First-principles data

| Crystal | Space group | Case | Functional | Bulk elastic modulus [GPa] |
|---|---|---|---|---|
| potassium zinc selenide (K2Zn3Se4) | Ibam | - | r2SCAN+rVV10 | 30 |
| ordered Mg0.5Zn0.5O | P3m1 | superlattice period 1 + 1 | HSE06 | 135 |
| rock-salt lutetium monoselenide | Fm-3m | - | r2SCAN | 93 |
| zirconium copper silicide (ZrCuSi2) | P4/nmm | - | r2SCAN | 137 |
| Li2CdPb intermetallic | F-43m | - | r2SCAN | 36 |
| TiMn4Al intermetallic | F-43m | - | r2SCAN | 97 |
| Ni9ZnSn2 | P4/mmm | - | SevenNet-0 (machine-learned potential) | 183 |
| In2Al2BAs5 | Cm | - | PET-OMat-S+D3(BJ) (machine-learned potential) | 70 |
| Ru63Ir intermetallic | Fmm2 | - | r2SCAN | 341 |
| Cd2SiTe4 | I-42m | - | MACE-MPA-0 (machine-learned potential) | 20 |
| C11H5F4NO | P-1 | - | r2SCAN+rVV10 | 16 |
| vanadium tungsten aluminum carbide (V3WAl2C2) | P3m1 | - | r2SCAN | 196 |
| magnesium tantalum niobium nitride (Mg4TaNb3N8) | R-3m | - | r2SCAN | 228 |
| ZrNi5Zn7 intermetallic | Imm2 | - | r2SCAN | 138 |
| Ba4SeS3 | P2/m | - | r2SCAN+rVV10 | 43 |
| SrIrNi intermetallic | Imma | - | SevenNet-0 (machine-learned potential) | 96 |